Computed values

tetragonal SrTiN2 (001) covered by cubic MgSe2 (100)
functional: r²SCAN+rVV10
work of separation: 0.85 J/m²
shortest distance across: 1.90 Å
interface dipole: 2.45 eV

TaSi2/Si (100) Schottky junction, with interfacial Zn
functional: r²SCAN with HSE06 band edges
remark: this method failed its lab check
electron barrier: 0.52 eV
hole barrier: 0.60 eV

RbCsCaH4 (I4mm)
functional: GGA-PBEsol
volume: 21.5 Å³ per atom

ordered MgTe0.25Se0.75 (R3m), V_{Se} center, on the 3a site, fractional coordinates 0, 0, 0.55
functional: DD-RSH-CAM
remark: further charges may be stable
transition level above valence band (+2/0): 1.73 eV
transition level below conduction band (+2/0): 1.50 eV
transition level above valence band (0/-1): 3.08 eV
transition level below conduction band (0/-1): 0.15 eV

CoCu2GeAs3 (P21/c)
functional: r²SCAN+rVV10
volume: 15.5 Å³ per atom

AlRhCl6 (C2)
functional: r²SCAN+rVV10 shifted to the HSE06 gap
refractive index at 589 nm (perpendicular to the ab plane): 2.00
refractive index at 589 nm (along a): 2.12
refractive index at 589 nm (along b): 2.12

Ti3GaAl2 (Cmmm)
functional: r²SCAN
bulk modulus: 123 GPa

BaInOsO6 (P312)
functional: r²SCAN
energy above hull: 75 meV/atom
cohesive energy: 5.04 eV/atom
density: 6.24 g/cm³
formation energy with spin-orbit coupling: -1.751 eV/atom

K2CdZn2O4 (C2/m)
functional: r²SCAN
field gradient Vzz (Zn): 6.44 ×10²¹ V/m²
field gradient's asymmetry (Zn): 0.34
quadrupole coupling size (Zn): 19.0 MHz
highest NQR line (Zn): 5.57 MHz

CuAu-ordered CuGaS2, constrained to the CuAlS2 lattice
functional: OFR2
computed smallest direct gap: 0.688 eV
experiment: unstrained CuGaS2 (I-42d): band gap = 2.4 eV

Nb4ZnSnC2 (P-6m2)
functional: SevenNet-0 (machine-learned potential)
remark: without LO-TO splitting
highest zone-center phonon: 564 cm⁻¹

Na3CeI6 (C2)
functional: r²SCAN+U
computed band gap: 2.11 eV

C14H8Cl4K2O5 (C2/c)
functional: r²SCAN+rVV10
bulk over shear modulus: 3.27
longitudinal sound speed: 3.66 km/s
transverse sound speed: 1.71 km/s
mean sound speed: 1.92 km/s
Debye temperature: 246 K
minimum lattice thermal conductivity: 0.73 W/(m K)

KBe2AlF8 (R-3m)
functional: r²SCAN
mean Bader basin volume (K): 23.6 Å³
mean Bader basin volume (Be): 1.3 Å³
mean Bader basin volume (Al): 3.0 Å³
mean Bader basin volume (F): 16.2 Å³

HfTiC (Pmmn)
functional: r²SCAN
plasma frequency: 3.42 eV
rms Fermi velocity: 3.44 ×10⁵ m/s
resistivity times mean free path: 16.1 ×10⁻¹⁶ Ω m²
lowest plasma frequency: 2.49 eV
highest plasma frequency: 4.02 eV
resistivity times mean free path along best axis: 12.4 ×10⁻¹⁶ Ω m²

Zn2SiO4-III (Pnma), +0.5% biaxial strain in the (010) plane
functional: GGA-PBEsol
static dielectric constant: 6.8
experiment: unstrained Zn2SiO4 (willemite, R-3): static permittivity = 6.6 (ceramic, millimetre-wave frequency)